Computed values

Crystal; Space group; Theory; Result
SnPd; P63/mmc, hexagonal; r²SCAN; "unit cell volume 80.48 Å³; number of atoms in the cell 4"
MoWV2; Fm-3m, cubic; HSEsol; "unit cell volume 222.1 Å³; number of formula units Z 4"
SnHfBa2O6; P4/mmm, tetragonal; r²SCAN; "unit cell volume 143.3 Å³; number of atoms in the cell 10"
aluminium monoselenide; C2/m, monoclinic; rev-vdW-DF2; unit cell volume (8 atoms) 205.5 Å³